DFT results

* HfTiCu in P4/mmm: r2SCAN meta-GGA N(EF) with SOC 0.43 per eV per atom, SOC-corrected cohesive energy 4.97 eV/atom
* AlPdPtY in P-3m1: r2SCAN meta-GGA (remark: metallic, and in good metals electrons carry most of the heat) B/G 2.78, longitudinal wave velocity 4.43 km s⁻¹, S-wave velocity VS 2.18 km s⁻¹, mean acoustic wave velocity 2.45 km s⁻¹, T_Debye 275 K, minimum lattice thermal conductivity 0.70 W m⁻¹ K⁻¹
* AsPPdRb2 in P21/m, -1.2% (001) biaxial strain: r2SCAN meta-GGA lowest ω_opt(Γ) (< 0 if imaginary) 53.64 cm⁻¹
* terbium tantalate (TbTaO4) in C2/c, Tb vacancy defect (Vac_Tb): r2SCAN with HSE06 band edges unpaired electron count excluding 4f shells at charge -2 1, unpaired electron count excluding 4f shells at charge -3 0.00
* Mo3Si4Ti2 in P21/c: r2SCAN meta-GGA ε2^inter(3 eV) 14, ε2^inter(5 eV) 10
* Cu2RuTi3 in P4/mmm, neutral Ti vacancy defect (Vac_Ti) (next to 4 Cu and 4 Ru), calculated in a cell of 24 atoms: r2SCAN+D3(BJ) N(E) within ~0.4 eV of EF 0.750 states/eV per atom, degree of spin polarisation around EF 7.08 %, max. atomic spin moment ms 1.031 μ_B
* AlRu2Si(110) surface in P4/mmm, film 4.1 angstroms in thickness: r2SCAN meta-GGA mean nearest-neighbor separation 2.456 Å, slab thickness d between the centres of the outermost atoms 2.099 Å, minimum distance between any two atoms 2.426 Å
* Ag2S3Si in Cmc21: r2SCAN meta-GGA G 14.8 GPa, elastic modulus 40.7 GPa, Poisson ratio 0.38, theoretical density 4.42 g/cm³, B 54.3 GPa, universal anisotropy index A^U 0.44; vs experiment: Ag2S3Si (monoclinic, P21/c): density 4.3988 g/cm³ (calculated from X-ray cell)